| compound | space group | method | result |
|---|---|---|---|
| Hg2GeSe4 | I-4 | r2SCAN+rVV10 and r2SCAN | elastic modulus c16 3.2 GPa |
| CoFeHf4P2 | Pm | r2SCAN | elastic modulus c44 122 GPa; elastic modulus c55 88.9 GPa; elastic modulus c66 115 GPa; elastic modulus c15 -10.3 GPa; elastic modulus c25 6.3 GPa; elastic modulus c35 -12.3 GPa |
| Rh3Sr2As2 | C2/m | r2SCAN | elastic modulus c44 25.9 GPa; elastic modulus c55 28.1 GPa; elastic modulus c66 17.7 GPa; elastic modulus c15 -12.2 GPa; elastic modulus c25 -0.4 GPa; elastic modulus c35 17.3 GPa |
| PdCa | Pnma | r2SCAN | elastic modulus c44 33.2 GPa; elastic modulus c55 20.2 GPa; elastic modulus c66 30.0 GPa |
| InAlS3 | Cmc21 | r2SCAN+rVV10 | elastic modulus c44 4.8 GPa; elastic modulus c55 31.2 GPa; elastic modulus c66 14.8 GPa |
| MoTaO5 | C2/c | r2SCAN+U | elastic modulus c44 45.4 GPa; elastic modulus c55 161 GPa; elastic modulus c66 58.5 GPa; elastic modulus c15 183 GPa; elastic modulus c25 -64.3 GPa; elastic modulus c35 7.4 GPa |
| ZnBaCl4 | Pbcn | r2SCAN+rVV10 | elastic modulus c44 8.4 GPa; elastic modulus c55 17.0 GPa; elastic modulus c66 13.2 GPa |
| IrLuGe | Pnma | r2SCAN | elastic modulus c44 89.6 GPa; elastic modulus c55 82.6 GPa; elastic modulus c66 80.8 GPa |
| Rb3NpO4(OH)2·3H2O | C2/c | r2SCAN | elastic modulus c11 46.7 GPa; elastic modulus c12 22.2 GPa; elastic modulus c13 19.5 GPa; elastic modulus c22 45.1 GPa; elastic modulus c23 16.8 GPa; elastic modulus c33 53.1 GPa |
| Au7Ge | Fm-3m | r2SCAN | elastic modulus c11 154 GPa; elastic modulus c12 131 GPa; elastic modulus c44 20.2 GPa |
| C4H12Cl4Se2Te | P21/c | r2SCAN+rVV10 | elastic modulus c44 8.2 GPa; elastic modulus c55 3.3 GPa; elastic modulus c66 9.8 GPa; elastic modulus c15 0.9 GPa; elastic modulus c25 1.6 GPa; elastic modulus c35 2.4 GPa |
| La4As2O4S5 | P1 | r2SCAN | elastic modulus c44 17.1 GPa; elastic modulus c55 13.5 GPa; elastic modulus c66 42.9 GPa; elastic modulus c14 7.2 GPa; elastic modulus c15 -4.6 GPa; elastic modulus c16 -8.4 GPa |
| Ag7PSe6 | P213 | r2SCAN | elastic modulus c11 57.4 GPa; elastic modulus c12 34.9 GPa; elastic modulus c44 15.1 GPa |
| Mg2ZnSeS2 | Cmc21 | r2SCAN | elastic modulus c11 93.9 GPa; elastic modulus c12 48.8 GPa; elastic modulus c13 40.6 GPa; elastic modulus c22 94.3 GPa; elastic modulus c23 42.2 GPa; elastic modulus c33 102 GPa |
| Sc4PS4 | I4/m | r2SCAN | elastic modulus c11 164 GPa; elastic modulus c12 25.3 GPa; elastic modulus c13 37.4 GPa; elastic modulus c33 196 GPa; elastic modulus c44 45.6 GPa; elastic modulus c66 52.7 GPa |
| ZnWV2 | P4/mmm | r2SCAN | elastic modulus c11 339 GPa; elastic modulus c12 121 GPa; elastic modulus c13 105 GPa; elastic modulus c33 217 GPa; elastic modulus c44 108 GPa; elastic modulus c66 117 GPa |